## Y2RhSi2 in P4/mbm
r2SCAN-L results
unit cell volume (10 atoms): 191.2 Å³